Simulation summary

Q: What does HSE give for α-TeO2 (P4_12_12)?
A: The formation energy is -0.93 eV/atom.
Experimentally, TeO2 (P41212) has a formation enthalpy of -77.1 kcal/mol, or -1.11 eV/atom (298 K).

Task: estimate the r2SCAN+rVV10 result for RbLiReCl6 (P-31c).
Answer: formation energy -1.52 eV/atom

Q: What does r²SCAN give for FrOs2O6 (Fd-3m)?
A: The formation energy is -1.34 eV/atom.

Q: What does r2SCAN+D4 give for LiBiO2(OH)2 (P1)?
A: The formation energy is -1.25 eV/atom.

Task: estimate the r²SCAN result for SrMgIn2 (Fm-3m).
Answer: formation energy -0.36 eV/atom

Task: estimate the OFR2 result for wurtzite ZnS (P6_3mc).
Answer: formation energy -0.87 eV/atom
Experimentally, ZnS (F-43m) has a formation enthalpy of -205.98 kJ/mol (298 K, more stable of two crystalline forms).

Q: What does r²SCAN give for KAg3Mg4F12 (Im-3)?
A: The formation energy is -2.97 eV/atom.

Task: estimate the r²SCAN result for Ti3Co4Al (P4/mmm).
Answer: formation energy -0.49 eV/atom

Q: What does WC give for In5GaNP4As (R3) (remark: doubtful: it includes the strain energy of another functional's geometry)?
A: The formation energy is -0.17 eV/atom.

Q: What does r2SCAN+rVV10 give for AgAuSb4 (P2/m)?
A: The formation energy is 0.06 eV/atom.

Q: What does SG4 give for Mg9InAl2 (P4/mmm)?
A: The formation energy is -0.02 eV/atom.

Task: estimate the r²SCAN result for LiAuH2S2 (Pm).
Answer: formation energy -0.39 eV/atom